First-principles data

Al5As3Se3 (space group Cm), neutral Al vacancy by r2SCAN meta-GGA => change in net spin moment caused by a single vacancy 0.00 μB
LiSr2BiSe (space group P63/mmc), neutral Se vacancy by r2SCAN meta-GGA => change in net spin moment caused by a single vacancy 0.00 μB
Cd2Sb2O7 (space group Fd-3m), neutral O vacancy by r2SCAN meta-GGA => change in net spin moment caused by a single vacancy 0.00 μB
orthorhombic Sr<sub>10</sub>As<sub>2</sub>Se<sub>7</sub> (space group Pnnm, orthorhombic), V<sub>Se</sub><sup>0</sup> by r2SCAN meta-GGA => change in net spin moment caused by a single vacancy 0.00 μB
monoclinic Mg<sub>2</sub>NiO<sub>3</sub> (magnesium nickel oxide) (space group C2/m, monoclinic), V<sub>O</sub><sup>0</sup> by r2SCAN+U => change in net spin moment caused by a single vacancy 0.00 μB
Gd3Ga5O12 (space group Ia-3d), neutral O vacancy by r2SCAN meta-GGA => change in net spin moment caused by a single vacancy 0.00 μB